cesium copper cadmium fluoride (CsCuCdF6) (Imma, No. 74) by hybrid DFT (HSE06) => calculated minimum vertical gap between the valence and conduction bands 3.12 eV
Co64Mo9B27 metallic glass (at.%) by DFT (r2SCAN) (remark: a learned potential made the glass) => mass density (ρ) 8.38 g/cc
lanthanum scandium rhodium arsenide (La2ScRh4As3) (P-4m2, No. 115) by DFT (r2SCAN) => imaginary dielectric function ε_2 (interband only) at 3 eV 15, imaginary dielectric function ε_2 (interband only) at 5 eV 10
AgAsS2 (R-3, No. 148) by DFT (r2SCAN) => highest polar LO phonon frequency 388 1/cm
BaBiPO6 (P312) by MACE-MPA-0 (machine-learned potential) => G_VRH 33.88 GPa, VRH-averaged elastic modulus E 89.41 GPa, C11 178.4 GPa, C12 94.75 GPa, C13 40.11 GPa, C33 96.75 GPa
YOI on TiNBr by r2SCAN+rVV10 with HSE06 band edges => E_c(YOI) - E_c(TiNBr) 2.97 eV
intermetallic Ti3MoAl2 (Cmmm, No. 65), using the Ti3MoGa2 cell parameters by DFT (LDA) => mean density of states in a window of roughly ±0.2 eV centred on E_F 0.505 states/eV per atom
intermetallic CaPdCuAl (R3m, No. 160) by DFT (r2SCAN) => magnitude of e²qQ/h at the Pd site 143 MHz, Pd NQR frequency ν_NQR (highest line) 42.9 MHz, V_zz at the Cu nucleus 6.32 ×10²¹ V/m², EFG asymmetry parameter η at the Cu site 0.00, magnitude of e²qQ/h at the Cu site 33.6 MHz, Cu NQR frequency ν_NQR (highest line) 16.8 MHz
Cu2HgSiS4 (Pmn21) by r2SCAN + SOC (remark: The undoped crystal's own electrons and holes change the coefficient by 10 μV/K or more up to 10¹⁸ per cm³ at 600 K and up to 10¹⁹ at 900 K, and the second set's often at heavier doping and lower temperature too. Those values, of which some even have their sign reversed, hang on the gap, and on giving electrons and holes the same relaxation time. r2SCAN usually makes a gap too narrow. HSE06 gives these bands a gap of 1.64 eV) => S_a (undoped, 600 K) -387 μV/K, S_a (undoped, 900 K) -292 μV/K, thermoelectric power of the undoped crystal parallel to the b axis at 600 K -491 μV/K, thermoelectric power of the undoped crystal parallel to the b axis at 900 K -319 μV/K, Seebeck tensor component S_cc at 600 K without doping -492 μV/K, Seebeck tensor component S_cc at 900 K without doping -320 μV/K
intermetallic Mn2Pt9Sn (P4/mmm, No. 123), neutral Sn_Mn, 24-site supercell by PBEsol+DMFT => long-time d-shell moment in the paramagnet (maximum over sites) 4.074 μ_B, maximum short-time (τ = 0) d-shell moment 4.163 μ_B
Ag2B2Se3S (C2), (110) surface by DFT (r2SCAN) => surface energy per unit area 0.31 J m-2
GaAlBAs3 (P3m1, No. 156) by PBEsol on HSE06 bands + SOC => mean mobility of electrons over crystal directions at 300 K 1392 cm² V⁻¹ s⁻¹, electron mobility in the ab plane at 300 K 1861 cm² V⁻¹ s⁻¹, c-axis electron mobility at 300 K 453.5 cm² V⁻¹ s⁻¹, mean electron mobility in the plane of strain at 300 K 1861 cm² V⁻¹ s⁻¹, 300 K electron mobility, perpendicular to the plane of strain 453.5 cm² V⁻¹ s⁻¹, isotropically averaged hole mobility (T = 300 K) 771.2 cm² V⁻¹ s⁻¹